Simulation summary

r2SCAN meta-GGA predicts that cubic Laves phase YbCo₂ has a vibrational entropy (50 K) of 15.0 J/(mol K), a vibrational entropy (100 K) of 42.9 J/(mol K), a vibrational entropy (200 K) of 85.5 J/(mol K), a vibrational entropy (298 K) of 113.4 J/(mol K), a vibrational entropy (600 K) of 164.4 J/(mol K) and a vibrational entropy (1000 K) of 202.5 J/(mol K). r2SCAN meta-GGA gives chalcopyrite CuAlSe2 [I-42d] a vibrational entropy (50 K) of 16.8 J/(mol K), a vibrational entropy (100 K) of 47.6 J/(mol K), a vibrational entropy (200 K) of 97.6 J/(mol K), a vibrational entropy (298 K) of 132.8 J/(mol K), a vibrational entropy (600 K) of 199.6 J/(mol K) and a vibrational entropy (1000 K) of 249.6 J/(mol K).